First-principles data

Formula & Space group & Functional & Remark & Result \\
\hline
cubic aluminum phosphide & - & r2SCAN+SOC & - & undoped carriers of each sign (900 K) 8.7e+14 per cm³ \\
α-titanium nitride iodide & Pmmn & HSE06+SOC & - & undoped carriers of each sign (300 K) 1.4e+15 per cm³; undoped carriers of each sign (600 K) 3.5e+17 per cm³; undoped carriers of each sign (900 K) 3.1e+18 per cm³ \\
monoclinic HgAgSbSe₂ & P2₁/m & HSE06+SOC & - & undoped carriers of each sign (300 K) 2e+16 per cm³; undoped carriers of each sign (600 K) 1.9e+18 per cm³; undoped carriers of each sign (900 K) 1.1e+19 per cm³ \\
monoclinic In₃AsS₃ & Cm & HSE06+SOC & - & undoped carriers of each sign (900 K) 1.8e+16 per cm³ \\
tetragonal indium gallium sulfide InGaS₂ & I4/mcm & HSE06+SOC & - & undoped carriers of each sign (300 K) 4.2e+18 per cm³; undoped carriers of each sign (600 K) 1.3e+19 per cm³; undoped carriers of each sign (900 K) 2.8e+19 per cm³ \\
monoclinic Sn₂Cd₂As₃P & C2 & r2SCAN+SOC & The undoped crystal's own electrons and holes change the coefficient by 10 μV/K or more up to 10¹⁸ per cm³ at 300 K, up to 10¹⁹ at 600 K and up to 10¹⁹ at 900 K, and the second set's often at heavier doping and lower temperature too. Those values, of which some even have their sign reversed, hang on the gap, and on giving electrons and holes the same relaxation time. r2SCAN usually makes a gap too narrow. HSE06 gives these bands a gap of 0.50 eV & undoped carriers of each sign (300 K) 3.6e+16 per cm³; undoped carriers of each sign (600 K) 6.3e+17 per cm³; undoped carriers of each sign (900 K) 2.5e+18 per cm³ \\